Calculated properties

| Crystal | Theory | Remark | Result |
|---|---|---|---|
| MgSe2 (100) grown on RbNdSe2 (10-14) | r2SCAN+rVV10 with HSE06 band edges | 4f levels left out | valence-band edge of the film above that of the substrate 0.20 eV; conduction-band edge of the film above that of the substrate 0.35 eV |
| indium arsenide (110) grown on copper aluminum ditelluride (110) | r2SCAN+rVV10 with dielectric-dependent hybrid r2SCAN band edges | - | valence-band edge of the film above that of the substrate 0.04 eV |